Simulation summary

formula & theory & remark & result \\
\hline
glassy Sn-Zr-O (cation ratio Sn:Zr = 73:27) & r2SCAN+rVV10 & a learned potential made the glass & harmonic heat capacity (500 K) 0.466 J/(g K); harmonic heat capacity (600 K) 0.481 J/(g K) \\
glassy silicon yttrium oxide (Si$_{0.62}$Y$_{0.38}$O$_{1.81}$) & r2SCAN+rVV10 & a learned potential made the glass & harmonic heat capacity (500 K) 0.722 J/(g K); harmonic heat capacity (600 K) 0.760 J/(g K) \\
glassy silicon hafnium aluminum oxide (Si$_{0.39}$Hf$_{0.37}$Al$_{0.24}$O$_{1.88}$) & r2SCAN+rVV10 & a learned potential made the glass & harmonic heat capacity (100 K) 0.161 J/(g K); harmonic heat capacity (150 K) 0.247 J/(g K); harmonic heat capacity (200 K) 0.318 J/(g K); harmonic heat capacity (250 K) 0.375 J/(g K); harmonic heat capacity (300 K) 0.421 J/(g K); harmonic heat capacity (400 K) 0.486 J/(g K) \\
glassy silicon phosphorus yttrium oxide (Si$_{0.62}$P$_{0.3}$Y$_{0.08}$O$_{2.11}$) & r2SCAN+rVV10 & a learned potential made the glass & harmonic heat capacity (100 K) 0.259 J/(g K); harmonic heat capacity (150 K) 0.398 J/(g K); harmonic heat capacity (200 K) 0.514 J/(g K); harmonic heat capacity (250 K) 0.610 J/(g K); harmonic heat capacity (300 K) 0.691 J/(g K); harmonic heat capacity (400 K) 0.815 J/(g K) \\